First-principles data

When monoclinic NiSi3P4 (Cm, no. 8) is calculated with DFT (r2SCAN), the net magnetic moment is 0.00 μB per formula unit.
When Nb5Se4 (I4/m) is calculated with DFT (r2SCAN), the net magnetic moment is 0.00 μB per formula unit.
When monoclinic GeSi2O6 (C2/c, no. 15) is calculated with DFT (r2SCAN), the net magnetic moment is 0.00 μB per formula unit.
We ran PBE0 on K2LiScSb2 (P-4m2) and found that its net magnetic moment is 0.00 μB per formula unit.
We ran r2SCAN+SOC on rhombohedral VPbO2 (R-3m, no. 166) (remark: another spin order may be lower) and found that its net magnetic moment is 1.80 μB per formula unit.
We ran r2SCAN+rVV10 on CdGa2GeAs4 (I-42m) and found that its net magnetic moment is 0.00 μB per formula unit.
We ran DFT (LDA) on rhombohedral W3Fe (R-3m, no. 166) (remark: another spin order may be lower) and found that its net magnetic moment is 1.97 μB per formula unit.
When rhombohedral FeCo3Ge (R3m, no. 160) is calculated with DFT (r2SCAN), the net magnetic moment is 7.66 μB per formula unit.
We ran DFT (r2SCAN) on tetragonal Fe2Co3Au3 (P4mm, no. 99) (remark: another spin order may be lower) and found that its net magnetic moment is 11.86 μB per formula unit.
We ran WC on LiCa2RuO6 (I4/m) (remark: another spin order may be lower) and found that its net magnetic moment is 0.69 μB per formula unit.
When monoclinic Ga2TeS2 (Cc, no. 9) is calculated with r2SCAN+rVV10, the net magnetic moment is 0.00 μB per formula unit.
We ran hybrid DFT (HSE06) on orthorhombic ScB3O6 (Ibam, no. 72) and found that its net magnetic moment is 0.00 μB per formula unit.